Computed values

## Ni3Se4O10Cl2 (space group C2/m), at 300 K
r2SCAN+U results
frequency at which the normalised accumulated lattice thermal conductivity reaches 50%: 43 cm^-1

## orthorhombic NbTaMgO6 (space group No. 18), T = 300 K
DFT (r2SCAN) results
frequency at which the normalised accumulated lattice thermal conductivity reaches 50%: 59 cm^-1
frequency at which the normalised accumulated lattice thermal conductivity reaches 90%: 168 cm^-1

## CsGdMo2O8 (space group P2/c), at 600 K
DFT (r2SCAN) results
frequency at which the normalised accumulated lattice thermal conductivity reaches 50%: 83 cm^-1
frequency at which the normalised accumulated lattice thermal conductivity reaches 90%: 805 cm^-1

## monoclinic RhSbS4 (space group No. 12), T = 600 K
r2SCAN+rVV10 results
frequency at which the normalised accumulated lattice thermal conductivity reaches 50%: 70 cm^-1
frequency at which the normalised accumulated lattice thermal conductivity reaches 90%: 144 cm^-1

## orthorhombic Ca2SnO4 (dicalcium stannate) (space group No. 74), T = 600 K
DFT (r2SCAN) results
frequency at which the normalised accumulated lattice thermal conductivity reaches 50%: 66 cm^-1
frequency at which the normalised accumulated lattice thermal conductivity reaches 90%: 204 cm^-1

## rhombohedral WY6O12 (space group No. 148), T = 300 K
DFT (r2SCAN) results
frequency at which the normalised accumulated lattice thermal conductivity reaches 50%: 62 cm^-1
frequency at which the normalised accumulated lattice thermal conductivity reaches 90%: 162 cm^-1

## calcite-type scandium orthoborate, T = 300 K
DFT (r2SCAN) results
frequency at which the normalised accumulated lattice thermal conductivity reaches 50%: 133 cm^-1
frequency at which the normalised accumulated lattice thermal conductivity reaches 90%: 264 cm^-1

## ZrSeS (space group P21/m), at 300 K
r2SCAN+rVV10 results
frequency at which the normalised accumulated lattice thermal conductivity reaches 50%: 44 cm^-1
frequency at which the normalised accumulated lattice thermal conductivity reaches 90%: 122 cm^-1

## Ca2FeGaO5 (space group Pnma), at 600 K
r2SCAN+U results
frequency at which the normalised accumulated lattice thermal conductivity reaches 50%: 64 cm^-1
frequency at which the normalised accumulated lattice thermal conductivity reaches 90%: 338 cm^-1

## CuSi2P3 (space group Cc), at 300 K
DFT (r2SCAN) results
frequency at which the normalised accumulated lattice thermal conductivity reaches 50%: 49 cm^-1
frequency at which the normalised accumulated lattice thermal conductivity reaches 90%: 119 cm^-1

## rhombohedral Cr3GaZn2Te8 (space group No. 166), T = 600 K
r2SCAN+rVV10 results
frequency at which the normalised accumulated lattice thermal conductivity reaches 50%: 31 cm^-1
frequency at which the normalised accumulated lattice thermal conductivity reaches 90%: 78 cm^-1

## monoclinic TiNa2O3 (space group No. 15), T = 300 K
DFT (r2SCAN) results
frequency at which the normalised accumulated lattice thermal conductivity reaches 50%: 76 cm^-1
frequency at which the normalised accumulated lattice thermal conductivity reaches 90%: 254 cm^-1

## rhombohedral MgS (magnesium monosulfide) (space group No. 160), T = 300 K
DFT (r2SCAN) results
frequency at which the normalised accumulated lattice thermal conductivity reaches 50%: 91 cm^-1
frequency at which the normalised accumulated lattice thermal conductivity reaches 90%: 168 cm^-1

## trigonal SnGeTe3 (space group No. 162), T = 600 K
r2SCAN+rVV10 results
frequency at which the normalised accumulated lattice thermal conductivity reaches 50%: 28 cm^-1
frequency at which the normalised accumulated lattice thermal conductivity reaches 90%: 61 cm^-1

## orthorhombic Er2SiO4S (space group No. 64), T = 300 K
DFT (r2SCAN) results
frequency at which the normalised accumulated lattice thermal conductivity reaches 50%: 53 cm^-1
frequency at which the normalised accumulated lattice thermal conductivity reaches 90%: 221 cm^-1

## orthorhombic SnZnSbAs (space group No. 24), T = 300 K
r2SCAN+rVV10 results
frequency at which the normalised accumulated lattice thermal conductivity reaches 50%: 35 cm^-1
frequency at which the normalised accumulated lattice thermal conductivity reaches 90%: 82 cm^-1

## orthorhombic CdTmCsTe3 (space group No. 63), T = 300 K
r2SCAN+rVV10 results
frequency at which the normalised accumulated lattice thermal conductivity reaches 50%: 31 cm^-1
frequency at which the normalised accumulated lattice thermal conductivity reaches 90%: 77 cm^-1

## hexagonal AuCoO2 (space group No. 194), T = 300 K
r2SCAN+U results
frequency at which the normalised accumulated lattice thermal conductivity reaches 50%: 140 cm^-1
frequency at which the normalised accumulated lattice thermal conductivity reaches 90%: 317 cm^-1

## orthorhombic perovskite calcium zirconium sulfide, T = 600 K
DFT (r2SCAN) results
frequency at which the normalised accumulated lattice thermal conductivity reaches 50%: 50 cm^-1
frequency at which the normalised accumulated lattice thermal conductivity reaches 90%: 159 cm^-1

## monoclinic ordered ZnSiAs1.5P0.5 (space group No. 5), T = 300 K
DFT (r2SCAN) results
frequency at which the normalised accumulated lattice thermal conductivity reaches 50%: 48 cm^-1
frequency at which the normalised accumulated lattice thermal conductivity reaches 90%: 93 cm^-1

## monoclinic MnMg3S4 (space group No. 13), T = 600 K
DFT (r2SCAN) results
frequency at which the normalised accumulated lattice thermal conductivity reaches 50%: 58 cm^-1
frequency at which the normalised accumulated lattice thermal conductivity reaches 90%: 232 cm^-1

## monoclinic PtNiSi2 (space group No. 11), T = 300 K
DFT (r2SCAN) results
frequency at which the normalised accumulated lattice thermal conductivity reaches 50%: 56 cm^-1
frequency at which the normalised accumulated lattice thermal conductivity reaches 90%: 121 cm^-1

## orthorhombic perovskite cupric selenite, T = 600 K
DFT (r2SCAN) results
frequency at which the normalised accumulated lattice thermal conductivity reaches 50%: 60 cm^-1
frequency at which the normalised accumulated lattice thermal conductivity reaches 90%: 178 cm^-1

## rhombohedral SmNaSe2 (space group No. 166), T = 300 K
r2SCAN+rVV10 results
frequency at which the normalised accumulated lattice thermal conductivity reaches 50%: 67 cm^-1
frequency at which the normalised accumulated lattice thermal conductivity reaches 90%: 136 cm^-1

## H-type lanthanum pyrosilicate, T = 600 K
DFT (r2SCAN) results
frequency at which the normalised accumulated lattice thermal conductivity reaches 50%: 51 cm^-1
frequency at which the normalised accumulated lattice thermal conductivity reaches 90%: 245 cm^-1

## BaSrMgSbP (space group Cmc21), at 600 K
r2SCAN+rVV10 results
frequency at which the normalised accumulated lattice thermal conductivity reaches 50%: 40 cm^-1
frequency at which the normalised accumulated lattice thermal conductivity reaches 90%: 127 cm^-1

## ZnMoO4 (space group P2/c), at 600 K
DFT (r2SCAN) results
frequency at which the normalised accumulated lattice thermal conductivity reaches 50%: 96 cm^-1
frequency at which the normalised accumulated lattice thermal conductivity reaches 90%: 690 cm^-1

## rhombohedral CsCrC2O6 (space group No. 148), T = 600 K
r2SCAN+U results
frequency at which the normalised accumulated lattice thermal conductivity reaches 50%: 77 cm^-1
frequency at which the normalised accumulated lattice thermal conductivity reaches 90%: 256 cm^-1

## tetragonal Fe4MnSiB2 (space group No. 140), T = 300 K
DFT (r2SCAN) results
frequency at which the normalised accumulated lattice thermal conductivity reaches 50%: 106 cm^-1
frequency at which the normalised accumulated lattice thermal conductivity reaches 90%: 220 cm^-1

## orthorhombic ZrBiAgS4 (space group No. 74), T = 300 K
DFT (r2SCAN) results
frequency at which the normalised accumulated lattice thermal conductivity reaches 50%: 27 cm^-1
frequency at which the normalised accumulated lattice thermal conductivity reaches 90%: 102 cm^-1

## tetragonal CaHfAs2O8 (space group No. 119), T = 300 K
DFT (r2SCAN) results
frequency at which the normalised accumulated lattice thermal conductivity reaches 50%: 73 cm^-1
frequency at which the normalised accumulated lattice thermal conductivity reaches 90%: 196 cm^-1

## tetragonal ZnRaAsF (space group No. 129), T = 300 K
DFT (r2SCAN) results
frequency at which the normalised accumulated lattice thermal conductivity reaches 50%: 44 cm^-1
frequency at which the normalised accumulated lattice thermal conductivity reaches 90%: 105 cm^-1